[r2SCAN+rVV10] tetragonal AuSn3Se2 (I4/mmm): calculated band gap = 0.00 eV
[DFT (r2SCAN)] trigonal CaMgPd2Al2 (P-3m1): field gradient Vzz (Al) = 2.11 ×10²¹ V/m², field gradient's asymmetry (Al) = 0.00, quadrupole coupling size (Al) = 7.48 MHz, highest NQR line (Al) = 2.24 MHz
[DFT (r2SCAN)] tetragonal La14YAl (P4/mmm): electrons per atom (filled shells, La 5d) = 2.3, band centre from the Fermi level (filled shells, La 5d) = -0.94 eV, electrons per atom (filled shells, La 4f) = 0.1, band centre from the Fermi level (filled shells, La 4f) = -0.60 eV, electrons per atom (filled shells, Y 4d) = 1.8, band centre from the Fermi level (filled shells, Y 4d) = -0.78 eV
[r2SCAN+U] monoclinic NaNpO3 (Cc): other spins edge below the valence band top = 1.13 eV, other spins edge above the conduction band bottom = 0.70 eV
[optB88-vdW] orthorhombic Mg6ZnGa (Fmmm): density of states within about 0.4 eV of the Fermi level = 0.386 states/eV per atom
[r2SCAN+rVV10] Y7RhBr12 (R-3): hydrostatic bulk modulus = 17.9 GPa
[DFT (r2SCAN)] hexagonal Tb3WO6(BO3) (P63), T = 600 K: lattice thermal conductivity = 1.8 W/(m K), isotopically pure lattice thermal conductivity = 1.8 W/(m K), lattice thermal conductivity in 100 nm grains = 1.6 W/(m K), lattice thermal diffusivity = 0.57 mm²/s, isochoric heat capacity = 3.12 MJ/(m³ K), heat capacity weighted anharmonic linewidth percent of frequency = 5.2
[DFT (r2SCAN)] tetragonal Sr2ScPt3As4 (P-4m2): plasma frequency = 2.99 eV, rms Fermi velocity = 5.16 ×10⁵ m/s, resistivity times mean free path = 32.4 ×10⁻¹⁶ Ω m², lowest plasma frequency = 1.10 eV, highest plasma frequency = 3.58 eV, resistivity times mean free path along best axis = 23.3 ×10⁻¹⁶ Ω m²
[DFT (r2SCAN)] WMnRhIr (Pmmm): states at the Fermi level per eV per atom of its element (W 5d) = 0.66, states at the Fermi level per eV per atom of its element (Mn 3d) = 0.98, states at the Fermi level per eV per atom of its element (Rh 4d) = 0.78, states at the Fermi level per eV per atom of its element (Ir 5d) = 0.67
[DFT (r2SCAN)] rhombohedral Ga5N2P3 (R3m): volume = 16.5 Å³ per atom
[HSE06, on the structure from r2SCAN] cubic SrGeO3 (Pm-3m): electronic permittivity in HSE06 = 4.00
[DFT (r2SCAN)] triclinic NaPO3 (P-1), self-trapped hole: trapping energy = 1.30 eV, level above valence band = 2.92 eV, distortion energy = 1.62 eV, hopping barrier = 0.56 eV